- Br4LiTl (#82): r2SCAN+rVV10 C16 0.6 GPa
- BS3Sn (#14): r2SCAN+rVV10 C44 7.1 GPa, C55 22.2 GPa, C66 10.7 GPa, C15 12.4 GPa, C25 -1.1 GPa, C35 10.3 GPa
- La5O15Ti4 (#14): r2SCAN+U C11 272 GPa, C12 132 GPa, C13 101 GPa, C22 294 GPa, C23 99.2 GPa, C33 232 GPa
- C6H15N3OP2 (#147): r2SCAN+rVV10 C11 25.3 GPa, C12 8.2 GPa, C13 7.8 GPa, C33 17.0 GPa, C44 6.5 GPa, C14 -1.0 GPa
- AsLa4PSe2 (#10): r2SCAN+rVV10 C44 61.0 GPa, C55 61.0 GPa, C66 44.9 GPa, C15 -24.6 GPa, C25 23.9 GPa, C35 -0.4 GPa
- F4MoN2 (#2): r2SCAN+U+rVV10 C11 136 GPa, C12 16.2 GPa, C13 4.1 GPa, C22 24.4 GPa, C23 4.1 GPa, C33 16.1 GPa
- GaSe8TiV3 (#160): r2SCAN C11 116 GPa, C12 35.4 GPa, C13 31.2 GPa, C33 121 GPa, C44 33.9 GPa, C14 7.1 GPa
- schuetteite (Hg3O6S) (#144): r2SCAN C11 136 GPa, C12 95.2 GPa, C13 30.9 GPa, C33 45.3 GPa, C44 8.3 GPa, C14 0.7 GPa
- GeS3Ta (#62): r2SCAN+rVV10 C44 11.9 GPa, C55 16.0 GPa, C66 11.0 GPa
- F6InSbV (#143): r2SCAN+U+rVV10 C11 69.5 GPa, C12 45.4 GPa, C13 14.0 GPa, C33 11.1 GPa, C44 15.2 GPa, C14 -3.7 GPa
- C4H8N2O (P21/c): r2SCAN+rVV10 C11 21.4 GPa, C12 8.2 GPa, C13 7.3 GPa, C22 34.3 GPa, C23 19.0 GPa, C33 25.9 GPa
- Ca2ScHfSb4 (P2/m): r2SCAN+rVV10 C46 20.4 GPa
- B2CaCoRu2 (#65): r2SCAN C11 323 GPa, C12 115 GPa, C13 83.9 GPa, C22 314 GPa, C23 113 GPa, C33 332 GPa
- MgNbO6Ta (#18): r2SCAN C44 75.4 GPa, C55 85.8 GPa, C66 100 GPa
- BiLa2Rh4Sn3 (#115): r2SCAN C11 151 GPa, C12 82.8 GPa, C13 107 GPa, C33 141 GPa, C44 30.4 GPa, C66 24.3 GPa
- RbF4 (P1): r2SCAN C11 21.1 GPa, C12 11.0 GPa, C13 12.9 GPa, C22 23.0 GPa, C23 11.2 GPa, C33 22.1 GPa
- C9H9NO2S (#2): r2SCAN+rVV10 C45 -3.4 GPa, C46 -2.3 GPa, C56 -0.4 GPa
- Ti2VAl (Fm-3m): r2SCAN C11 169 GPa, C12 96.3 GPa, C44 89.8 GPa
- ZrCrFe (Amm2): r2SCAN C44 62.5 GPa, C55 51.2 GPa, C66 63.7 GPa
- Sc2Pd3Al (P-3m1): r2SCAN C11 192 GPa, C12 105 GPa, C13 101 GPa, C33 205 GPa, C44 27.6 GPa, C14 5.3 GPa
- Ag2ZnGa (Imm2): r2SCAN C44 41.5 GPa, C55 32.0 GPa, C66 40.1 GPa
- Cl6NaTa (#14): r2SCAN+rVV10 C44 10.9 GPa, C55 5.9 GPa, C66 7.5 GPa, C15 2.0 GPa, C25 -0.5 GPa, C35 -0.4 GPa
- Sn2Zr (#70): r2SCAN C44 38.0 GPa, C55 56.6 GPa, C66 62.9 GPa
- Ca7Ge2NbN9 (P21/m): r2SCAN C44 50.2 GPa, C55 69.4 GPa, C66 62.9 GPa, C15 -13.7 GPa, C25 7.5 GPa, C35 -27.5 GPa